| Formula | Symmetry | Functional | Result |
|---|---|---|---|
| Mg2H3F | Cmcm | DFT (r2SCAN) | mh* along b 0.88 m_0; hole eff. mass (a direction) 1.9 m_0; c-axis hole effective mass 2.5 m_0 |
| LiSH·H2O | C2/m | r2SCAN+rVV10 | hole effective mass mh* at 27° from [001] 3.7 m_0; hole effective mass at 18° from [101] 5.2 m_0; mh* along b 6.3 m_0 |
| C24H26N4S2 | P-1 | r2SCAN+rVV10 | hole effective mass at 6 degrees from the crystallographic a direction 5.2 m_0; hole effective mass mh* at 6° from [001] 29 m_0 |
| FrOCN | Ima2 | DFT (r2SCAN) | mh* along b 4.4 m_0; hole eff. mass (a direction) 5.0 m_0; c-axis hole effective mass 5.3 m_0 |
| Cs2ThI2Br4 | I4/mmm | r2SCAN+rVV10 | in-plane (ab) hole effective mass 2.2 m_0; c-axis hole effective mass 0.89 m_0 |
| Na2MoBr6 | R-3 | r2SCAN+U+rVV10 | in-plane (ab) hole effective mass 2.7 m_0; c-axis hole effective mass 2.0 m_0 |
| ZnCr2(PO4)2 | C2/c | r2SCAN+U | mh* along b 6.6 m_0 |
| Hg2PdF4 | Immm | r2SCAN+rVV10 | c-axis hole effective mass 0.45 m_0; mh* along b 1.3 m_0; hole eff. mass (a direction) 7.1 m_0 |
| Tl3TbEr2Se6 | C2/m | r2SCAN+rVV10 | out-of-plane hole effective mass (⊥ ab) 0.16 m_0; mh* along b 0.46 m_0; hole eff. mass (a direction) 0.46 m_0 |
| Cu2U3S7 | P63 | DFT (r2SCAN) | in-plane (ab) hole effective mass 2.7 m_0; c-axis hole effective mass 2.4 m_0 |
| C18H16B2F8N4 | P-1 | r2SCAN+rVV10 | hole effective mass at 15 degrees from the direction perpendicular to the bc plane 0.79 m_0; hole effective mass mh* at 19° from [001] 2.6 m_0; mh* (14° from b*) 7.9 m_0 |
| Cs2NbI4F2 | I4/mmm | r2SCAN+rVV10 | in-plane (ab) hole effective mass 6.5 m_0; c-axis hole effective mass 16 m_0 |
| KBeScSe3 | Cmcm | DFT (r2SCAN) | hole eff. mass (a direction) 0.21 m_0; c-axis hole effective mass 1.8 m_0; mh* along b 4.7 m_0 |
| BaSrCa2Cl8 | P2/m | r2SCAN+rVV10 | effective mass of holes at 17° to the ab-plane normal 2.8 m_0; mh* along b 8.2 m_0; hole effective mass at 17 degrees from the crystallographic a direction 8.8 m_0 |
| RbCa2Ta3O10 | P4/mmm | DFT (r2SCAN) | in-plane (ab) hole effective mass 2.3 m_0 |
| V2OF7 | Cm | r2SCAN+U+rVV10 | mh* (⊥ bc plane) 4.8 m_0 |